Calculated properties

compound, theory, result
tetragonal WO₃(001)/sulvanite-type Cu₃VSe₄(100), r²SCAN+rVV10, shortest nearest-neighbor distance across the interface 2.01 Å
η′-Cu₆Sn₅(110)/rhombohedral RbSmS₂(101̄1), r²SCAN+rVV10, shortest nearest-neighbor distance across the interface 2.23 Å; dipole potential step across the interface 1.82 eV
Im-3m K(110) on R-3m CuInO2(01-12), r²SCAN+rVV10, shortest nearest-neighbor distance across the interface 2.54 Å; dipole potential step across the interface -1.68 eV
Pm-3m HoMg(110) on P63/mmc BaAgSb(0001), r²SCAN+rVV10, shortest nearest-neighbor distance across the interface 3.54 Å; dipole potential step across the interface 2.26 eV
cubic Nb₃Ge(110)/perovskite GdGaO₃(100), r²SCAN+rVV10, shortest nearest-neighbor distance across the interface 2.00 Å; dipole potential step across the interface -0.37 eV
tetragonal Ti₅Se₄(100)/cubic PbS(110), r²SCAN+rVV10, shortest nearest-neighbor distance across the interface 2.35 Å
hexagonal CrSi₂(101̄0)/tetragonal HgCdTe₂(001) [zincblende (100)], r²SCAN+rVV10, shortest nearest-neighbor distance across the interface 2.62 Å
Fm-3m Rh2P(110) on Pnma LaAsTe(100), r²SCAN+rVV10, shortest nearest-neighbor distance across the interface 2.38 Å; dipole potential step across the interface 2.50 eV
P63/mmc TaS2(0001) on P-3c1 Mg4Nb2O9(0001), r²SCAN+rVV10, shortest nearest-neighbor distance across the interface 2.71 Å; dipole potential step across the interface 0.563 eV
tetragonal TiGa₃(101)/SiO₂(100) (P4₁2₁2), r²SCAN+rVV10, shortest nearest-neighbor distance across the interface 1.93 Å
cubic BAs(111)B/orthorhombic InVO₄(010), r²SCAN+rVV10, shortest nearest-neighbor distance across the interface 1.78 Å
hexagonal ScB₂(0001)/cubic CoAl₂O₄(111), r²SCAN+rVV10, shortest nearest-neighbor distance across the interface 1.39 Å; dipole potential step across the interface -0.21 eV
cubic TmMg(110)/monoclinic LuTaO₄(010), r²SCAN+rVV10, shortest nearest-neighbor distance across the interface 2.10 Å; dipole potential step across the interface 0.09 eV
tetragonal InGaSb₂(001) [zincblende (100)]/tetragonal Sr₂ZnN₂(001), r²SCAN+rVV10, shortest nearest-neighbor distance across the interface 1.89 Å
tetragonal Hf₃Ge(100)/tetragonal NbP(001), r²SCAN+rVV10, shortest nearest-neighbor distance across the interface 2.62 Å
I-4 Zr3Te(101) on P21/c Ag2SiS3(10-1), r²SCAN+rVV10, shortest nearest-neighbor distance across the interface 2.45 Å; dipole potential step across the interface -1.53 eV
hexagonal Co(101̄1)/monoclinic MgWO₄(010), r²SCAN+rVV10, shortest nearest-neighbor distance across the interface 1.99 Å; dipole potential step across the interface 1.03 eV
cubic YZn(110)/cubic PbTe(100), r²SCAN+rVV10, shortest nearest-neighbor distance across the interface 2.66 Å
cubic CoSi₂(110)/orthorhombic NdGaO₃(100), r²SCAN+rVV10, shortest nearest-neighbor distance across the interface 1.68 Å; dipole potential step across the interface 0.318 eV
"rutile RuO₂(100)/tetragonal NbP(001), lattice match 3", r²SCAN+rVV10, shortest nearest-neighbor distance across the interface 1.88 Å
orthorhombic W₂C(111)/tetragonal NbAs(001), r²SCAN+rVV10, shortest nearest-neighbor distance across the interface 2.21 Å
tetragonal Nb₅Si₃(100)/tetragonal Ba₄As₂O(001), r²SCAN+rVV10, shortest nearest-neighbor distance across the interface 2.67 Å; dipole potential step across the interface 1.68 eV
P4/mmm BaNb4O6(001) on Fm-3m LaN(100), r²SCAN+rVV10, shortest nearest-neighbor distance across the interface 2.22 Å; dipole potential step across the interface 0.66 eV
Fm-3m CoSi2(110) on P21/c Ba2TiO4(10-1), r²SCAN+rVV10, shortest nearest-neighbor distance across the interface 1.70 Å; dipole potential step across the interface 2.64 eV